{"compound": "monoclinic AgC5O3NH4S", "space_group": "C2", "method": "r2SCAN+rVV10", "elastic constant (C46) [GPa]": -1.7}
{"compound": "rhombohedral Co2 Ru1 Sc4 Sn1", "space_group": "R-3m", "method": "DFT (r2SCAN)", "elastic constant (C11) [GPa]": 171, "elastic constant (C12) [GPa]": 74.1, "elastic constant (C13) [GPa]": 54.3, "elastic constant (C33) [GPa]": 190, "elastic constant (C44) [GPa]": 61.2, "elastic constant (C14) [GPa]": -8.6}
{"compound": "triclinic Ga1 Ni1 O3", "space_group": "P-1", "method": "r2SCAN+U", "elastic constant (C11) [GPa]": 359, "elastic constant (C12) [GPa]": 164, "elastic constant (C13) [GPa]": 138, "elastic constant (C22) [GPa]": 346, "elastic constant (C23) [GPa]": 133, "elastic constant (C33) [GPa]": 333}
{"compound": "hexagonal Cu1 La1 Sn1", "space_group": "P6_3/mmc", "method": "DFT (r2SCAN)", "elastic constant (C11) [GPa]": 148, "elastic constant (C12) [GPa]": 50.7, "elastic constant (C13) [GPa]": 43.8, "elastic constant (C33) [GPa]": 88.3, "elastic constant (C44) [GPa]": 45.0}